DFT results

MnTe [F-43m] by DFT (PBEsol) → volume of the conventional unit cell (8 atoms) 242.2 Å³
monoclinic Sr2Y2O5 [P21/m] by r2SCAN meta-GGA → volume of the conventional unit cell 553.7 Å³, number of atoms in the cell 36, volume per atom 15.38 Å³
tetragonal W2CoPt4Cu [P4/mmm] by r2SCAN meta-GGA → volume of the conventional unit cell 115.9 Å³, number of atoms in the cell 8
trigonal LaYGeN2O2 [P3m1] by HSE06 hybrid DFT → volume of the conventional unit cell 118.3 Å³, number of formula units Z 1, volume per atom 16.90 Å³
orthorhombic InB3N3Sb [Pmm2] by PBE+D3(BJ) → volume of the conventional unit cell (Z = 1) 156.0 Å³
rhombohedral CdBe4S5 [R3m] by PET-MAD-S 1.6 (machine-learned potential) → volume of the conventional unit cell (hexagonal axes, 30 atoms) 490.1 Å³
A15 Zr3Au by DFT-LDA → volume of the conventional unit cell (8 atoms) 157.6 Å³
orthorhombic LiNiSbO4 [Imma] by r²SCAN+rVV10 → volume of the conventional unit cell (28 atoms) 308.8 Å³
Ca2UP2O10 [C2/m] by HSE06 hybrid DFT → volume of the conventional unit cell (Z = 2) 393.9 Å³, volume per atom 13.13 Å³
Co4Pt [I4/m] by r2SCAN meta-GGA → volume of the conventional unit cell (10 atoms) 118.8 Å³
TaVGa [Imma] by r2SCAN meta-GGA → volume of the conventional unit cell (Z = 4) 181.1 Å³, volume per atom 15.09 Å³
orthorhombic TaNbNi [Ima2] by r2SCAN meta-GGA → volume of the conventional unit cell (Z = 4) 186.2 Å³, volume per atom 15.52 Å³